DFT results

Formula; Space group; Method; Result
Zn3Au6Ca; P1, no. 1; r²SCAN; "zz component of the Ca electric-field-gradient tensor in its principal axis system 1.49 ×10²¹ V/m²; quadrupole asymmetry parameter for calcium 0.11; Ca quadrupolar coupling magnitude 1.47 MHz; maximum calcium nuclear quadrupole resonance (NQR) frequency 0.314 MHz"
C10H10Br4MnN2; C2/c, no. 15; r2SCAN+rVV10; "zz component of the N electric-field-gradient tensor in its principal axis system 1.61 ×10²¹ V/m²; quadrupole asymmetry parameter for nitrogen 0.05; N quadrupolar coupling magnitude 0.794 MHz; maximum nitrogen nuclear quadrupole resonance (NQR) frequency 0.605 MHz; zz component of the Mn electric-field-gradient tensor in its principal axis system 1.00 ×10²¹ V/m²; quadrupole asymmetry parameter for manganese 0.35"
BaSrAu2Bi2; P-3m1; r2SCAN+rVV10; "zz component of the Ba electric-field-gradient tensor in its principal axis system 0.57 ×10²¹ V/m²; quadrupole asymmetry parameter for barium 0.00; Ba quadrupolar coupling magnitude 3.24 MHz; maximum barium nuclear quadrupole resonance (NQR) frequency 1.62 MHz; zz component of the Sr electric-field-gradient tensor in its principal axis system 0.39 ×10²¹ V/m²; quadrupole asymmetry parameter for strontium 0.00"
Sn2CuPtLa; P4/nmm, no. 129; r²SCAN; "zz component of the La electric-field-gradient tensor in its principal axis system 7.15 ×10²¹ V/m²; quadrupole asymmetry parameter for lanthanum 0.00; La quadrupolar coupling magnitude 35.6 MHz; maximum lanthanum nuclear quadrupole resonance (NQR) frequency 7.64 MHz; zz component of the Cu electric-field-gradient tensor in its principal axis system -2.04 ×10²¹ V/m²; quadrupole asymmetry parameter for copper 0.00"
Ba3Sr2In4; P-3m1; r²SCAN; "zz component of the Sr electric-field-gradient tensor in its principal axis system 0.77 ×10²¹ V/m²; quadrupole asymmetry parameter for strontium 0.00; Sr quadrupolar coupling magnitude 5.68 MHz; maximum strontium nuclear quadrupole resonance (NQR) frequency 0.947 MHz"
Pd6Sr2PTe; Pmmn, no. 59; r²SCAN; "zz component of the Te electric-field-gradient tensor in its principal axis system -13.5 ×10²¹ V/m²; quadrupole asymmetry parameter for tellurium 0.96"
SnNiSbO6; C2/c, no. 15; r2SCAN+U; "zz component of the Ni electric-field-gradient tensor in its principal axis system 8.09 ×10²¹ V/m²; quadrupole asymmetry parameter for nickel 0.09; Ni quadrupolar coupling magnitude 31.7 MHz; maximum nickel nuclear quadrupole resonance (NQR) frequency 15.9 MHz; zz component of the Sn electric-field-gradient tensor in its principal axis system 8.58 ×10²¹ V/m²; quadrupole asymmetry parameter for tin 0.86"
GaInCu2S4; I-4, no. 82; r²SCAN; "zz component of the In electric-field-gradient tensor in its principal axis system -1.43 ×10²¹ V/m²; quadrupole asymmetry parameter for indium 0.00; In quadrupolar coupling magnitude 26.7 MHz; maximum indium nuclear quadrupole resonance (NQR) frequency 4.46 MHz; zz component of the Ga electric-field-gradient tensor in its principal axis system 0.35 ×10²¹ V/m²; quadrupole asymmetry parameter for gallium 0.00"
C11H10Br2N4; C2/c, no. 15; r2SCAN+rVV10; "zz component of the Br electric-field-gradient tensor in its principal axis system 75.8 ×10²¹ V/m²; quadrupole asymmetry parameter for bromine 0.02; Br quadrupolar coupling magnitude 566 MHz; maximum bromine nuclear quadrupole resonance (NQR) frequency 283 MHz"
Pt3B; P2221; r²SCAN; "zz component of the B electric-field-gradient tensor in its principal axis system 0.57 ×10²¹ V/m²; quadrupole asymmetry parameter for boron 0.55; B quadrupolar coupling magnitude 0.563 MHz; maximum boron nuclear quadrupole resonance (NQR) frequency 0.295 MHz"
Be2MgRb2Se4; C2/m, no. 12; r²SCAN; "zz component of the Rb electric-field-gradient tensor in its principal axis system -4.32 ×10²¹ V/m²; quadrupole asymmetry parameter for rubidium 0.28; Rb quadrupolar coupling magnitude 13.9 MHz; maximum rubidium nuclear quadrupole resonance (NQR) frequency 7.05 MHz; zz component of the Mg electric-field-gradient tensor in its principal axis system 2.36 ×10²¹ V/m²; quadrupole asymmetry parameter for magnesium 0.00"
PaCaCl6; C2/m, no. 12; r2SCAN+rVV10; "zz component of the Ca electric-field-gradient tensor in its principal axis system -1.14 ×10²¹ V/m²; quadrupole asymmetry parameter for calcium 0.15; Ca quadrupolar coupling magnitude 1.12 MHz; maximum calcium nuclear quadrupole resonance (NQR) frequency 0.240 MHz"
Rb2TeS4; C2/m, no. 12; r2SCAN+rVV10; "zz component of the Rb electric-field-gradient tensor in its principal axis system -2.53 ×10²¹ V/m²; quadrupole asymmetry parameter for rubidium 0.32; Rb quadrupolar coupling magnitude 8.18 MHz; maximum rubidium nuclear quadrupole resonance (NQR) frequency 4.16 MHz; zz component of the Te electric-field-gradient tensor in its principal axis system -109 ×10²¹ V/m²; quadrupole asymmetry parameter for tellurium 0.06"
ZnScLa2O; P4/mmm, no. 123; r²SCAN; "zz component of the La electric-field-gradient tensor in its principal axis system -4.10 ×10²¹ V/m²; quadrupole asymmetry parameter for lanthanum 0.31; La quadrupolar coupling magnitude 20.4 MHz; maximum lanthanum nuclear quadrupole resonance (NQR) frequency 4.34 MHz; zz component of the Sc electric-field-gradient tensor in its principal axis system -9.77 ×10²¹ V/m²; quadrupole asymmetry parameter for scandium 0.00"
Ti3Ni20B6; Fm-3m; r²SCAN; "zz component of the B electric-field-gradient tensor in its principal axis system 0.22 ×10²¹ V/m²; quadrupole asymmetry parameter for boron 0.00; B quadrupolar coupling magnitude 0.214 MHz; maximum boron nuclear quadrupole resonance (NQR) frequency 0.107 MHz"
CrTa2Ti; P4/mmm, no. 123; r²SCAN; "zz component of the Ti electric-field-gradient tensor in its principal axis system 0.41 ×10²¹ V/m²; quadrupole asymmetry parameter for titanium 0.00; Ti quadrupolar coupling magnitude 2.44 MHz; maximum titanium nuclear quadrupole resonance (NQR) frequency 0.523 MHz; zz component of the Ta electric-field-gradient tensor in its principal axis system 3.28 ×10²¹ V/m²; quadrupole asymmetry parameter for tantalum 0.00"
K3Ho3ZrS8; R-3m; r2SCAN+rVV10; "zz component of the K electric-field-gradient tensor in its principal axis system -2.08 ×10²¹ V/m²; quadrupole asymmetry parameter for potassium 0.29; K quadrupolar coupling magnitude 3.03 MHz; maximum potassium nuclear quadrupole resonance (NQR) frequency 1.54 MHz"
In3V2Zr4C3; C2/c, no. 15; r²SCAN; "zz component of the V electric-field-gradient tensor in its principal axis system 4.27 ×10²¹ V/m²; quadrupole asymmetry parameter for vanadium 0.29; V quadrupolar coupling magnitude 5.36 MHz; maximum vanadium nuclear quadrupole resonance (NQR) frequency 1.14 MHz"
Cu2MgYGe2; P-3m1, no. 164; r²SCAN; "zz component of the Y electric-field-gradient tensor in its principal axis system 0.54 ×10²¹ V/m²; quadrupole asymmetry parameter for yttrium 0.00; zz component of the Mg electric-field-gradient tensor in its principal axis system 0.08 ×10²¹ V/m²; quadrupole asymmetry parameter for magnesium 0.00; Mg quadrupolar coupling magnitude 0.401 MHz; maximum magnesium nuclear quadrupole resonance (NQR) frequency 0.120 MHz"
Pd5RhTi2; Pbam, no. 55; r²SCAN; "zz component of the Ti electric-field-gradient tensor in its principal axis system 0.31 ×10²¹ V/m²; quadrupole asymmetry parameter for titanium 0.80; Ti quadrupolar coupling magnitude 1.83 MHz; maximum titanium nuclear quadrupole resonance (NQR) frequency 0.365 MHz; zz component of the Rh electric-field-gradient tensor in its principal axis system -6.57 ×10²¹ V/m²; quadrupole asymmetry parameter for rhodium 0.16"
Cs2KGaP2; Ibam; r2SCAN+rVV10; "zz component of the Cs electric-field-gradient tensor in its principal axis system -10.3 ×10²¹ V/m²; quadrupole asymmetry parameter for cesium 0.76; Cs quadrupolar coupling magnitude 0.851 MHz; maximum cesium nuclear quadrupole resonance (NQR) frequency 0.171 MHz; zz component of the K electric-field-gradient tensor in its principal axis system -4.21 ×10²¹ V/m²; quadrupole asymmetry parameter for potassium 0.50"
Ni5ScP2; Immm, no. 71; r²SCAN; "zz component of the Sc electric-field-gradient tensor in its principal axis system 1.25 ×10²¹ V/m²; quadrupole asymmetry parameter for scandium 0.81; Sc quadrupolar coupling magnitude 6.66 MHz; maximum scandium nuclear quadrupole resonance (NQR) frequency 1.33 MHz; zz component of the P electric-field-gradient tensor in its principal axis system 2.25 ×10²¹ V/m²; quadrupole asymmetry parameter for phosphorus 0.23"
PbSeCl; C2/m, no. 12; r2SCAN+rVV10; "zz component of the Pb electric-field-gradient tensor in its principal axis system 12.4 ×10²¹ V/m²; quadrupole asymmetry parameter for lead 0.43; zz component of the Se electric-field-gradient tensor in its principal axis system 48.0 ×10²¹ V/m²; quadrupole asymmetry parameter for selenium 0.06; zz component of the Cl electric-field-gradient tensor in its principal axis system 3.60 ×10²¹ V/m²; quadrupole asymmetry parameter for chlorine 0.70"
RuFe3Y2; P6_3/mmc, no. 194; r²SCAN; "zz component of the Y electric-field-gradient tensor in its principal axis system -1.54 ×10²¹ V/m²; quadrupole asymmetry parameter for yttrium 0.00; zz component of the Fe electric-field-gradient tensor in its principal axis system -5.10 ×10²¹ V/m²; quadrupole asymmetry parameter for iron 0.12; zz component of the Ru electric-field-gradient tensor in its principal axis system -6.03 ×10²¹ V/m²; quadrupole asymmetry parameter for ruthenium 0.00"
YSc5Zn6; Immm; r²SCAN; "zz component of the Y electric-field-gradient tensor in its principal axis system -1.64 ×10²¹ V/m²; quadrupole asymmetry parameter for yttrium 0.33"
Pu3Rb4SbTe8; R-3m, no. 166; r2SCAN+rVV10; "zz component of the Sb electric-field-gradient tensor in its principal axis system -4.14 ×10²¹ V/m²; quadrupole asymmetry parameter for antimony 0.00; Sb quadrupolar coupling magnitude 54.3 MHz; maximum antimony nuclear quadrupole resonance (NQR) frequency 16.3 MHz"
ordered Hf0.5Ti1.5Sb; Pmc2_1, no. 26; r²SCAN; "zz component of the Hf electric-field-gradient tensor in its principal axis system 8.71 ×10²¹ V/m²; quadrupole asymmetry parameter for hafnium 0.74; Hf quadrupolar coupling magnitude 710 MHz; maximum hafnium nuclear quadrupole resonance (NQR) frequency 143 MHz"
Pd2LuGe; Pnma, no. 62; r²SCAN; "zz component of the Lu electric-field-gradient tensor in its principal axis system -10.0 ×10²¹ V/m²; quadrupole asymmetry parameter for lutetium 0.33; Lu quadrupolar coupling magnitude 846 MHz; maximum lutetium nuclear quadrupole resonance (NQR) frequency 179 MHz; zz component of the Pd electric-field-gradient tensor in its principal axis system -4.78 ×10²¹ V/m²; quadrupole asymmetry parameter for palladium 0.62"
MgY3La3S8; R-3m, no. 166; r²SCAN; "zz component of the La electric-field-gradient tensor in its principal axis system -4.75 ×10²¹ V/m²; quadrupole asymmetry parameter for lanthanum 0.22; La quadrupolar coupling magnitude 23.7 MHz; maximum lanthanum nuclear quadrupole resonance (NQR) frequency 5.04 MHz; zz component of the Y electric-field-gradient tensor in its principal axis system -1.37 ×10²¹ V/m²; quadrupole asymmetry parameter for yttrium 0.74"
MnCr4; I4/m, no. 87; r²SCAN; "zz component of the Cr electric-field-gradient tensor in its principal axis system 0.31 ×10²¹ V/m²; quadrupole asymmetry parameter for chromium 0.95; Cr quadrupolar coupling magnitude 1.12 MHz; maximum chromium nuclear quadrupole resonance (NQR) frequency 0.641 MHz; zz component of the Mn electric-field-gradient tensor in its principal axis system 0.99 ×10²¹ V/m²; quadrupole asymmetry parameter for manganese 0.00"
Pd3ScLa; P2_1/c, no. 14; r²SCAN; "zz component of the La electric-field-gradient tensor in its principal axis system 6.72 ×10²¹ V/m²; quadrupole asymmetry parameter for lanthanum 0.44; La quadrupolar coupling magnitude 33.5 MHz; maximum lanthanum nuclear quadrupole resonance (NQR) frequency 7.03 MHz; zz component of the Sc electric-field-gradient tensor in its principal axis system 1.93 ×10²¹ V/m²; quadrupole asymmetry parameter for scandium 0.89"
Ga2ZnRh2; P4/mbm, no. 127; r²SCAN; "zz component of the Rh electric-field-gradient tensor in its principal axis system -2.83 ×10²¹ V/m²; quadrupole asymmetry parameter for rhodium 0.40; zz component of the Zn electric-field-gradient tensor in its principal axis system 9.41 ×10²¹ V/m²; quadrupole asymmetry parameter for zinc 0.00; Zn quadrupolar coupling magnitude 27.8 MHz; maximum zinc nuclear quadrupole resonance (NQR) frequency 8.33 MHz"